Computed values

[SG4] Zn4P2Sb3As3 [P1]: average DOS within approximately ±0.4 eV of the Fermi level = 0.162 states/eV per atom
[r2SCAN] PtAgZn2 [Pmmm]: ħω_p (intraband, unscreened) = 7.80 eV, minimum unscreened plasma energy over polarizations = 6.94 eV, −ε′/ε″ (633 nm) = 2.0, αs (opaque sample) = 26 %, visible light transmission (VLT) through a 10 nm film = 50 %, spectral extent of optical hyperbolicity = 0.00 eV
[r2SCAN] CaAu2O4 [I41/a]: electron Fröhlich parameter αe = 2.03, conduction-band polaron binding energy = 95 meV, electron polaron mass = 4.3 m₀, mean LO phonon frequency ωLO = 46 meV
[r2SCAN] Ca2IrPd3Sb4 [P-4m2], iridium-193 Mössbauer spectra: δ(Ir) relative to metallic Ir = -0.80 mm/s
[optB88-vdW] GeSi8C [R3m], (11-20) surface, 7.4 Å film (remark: doubtful: it includes the strain energy of another functional's geometry): specific surface energy = 1.24 J/m²
[r2SCAN] Sr2Ca2P2O [I4/mmm], 600 K: lattice heat conductivity = 2.1 W m⁻¹ K⁻¹, isotopically pure lattice thermal conductivity = 2.1 W m⁻¹ K⁻¹, κ_lat (grain size 100 nm) = 1.6 W m⁻¹ K⁻¹, lattice component of thermal diffusivity = 1.2 mm²/s, constant-volume volumetric heat capacity ρc_v = 1.72 MJ/(m³ K), heat-capacity-weighted mean anharmonic linewidth relative to frequency (%) = 6.4
[SCAN+rVV10] strontium metavanadate (SrV2O6) [C2/m], (110) surface, 13.4 Å thin film (remark: doubtful: the cells may differ in a second way, such as a distortion that only some of them made, so their differences needn't come from the stated change): theoretical Eg^dir = 2.720 eV
[r²SCAN+rVV10] Li2Mg(SeO3)2 [P-3]: average volume per atom = 12.7 A^3/atom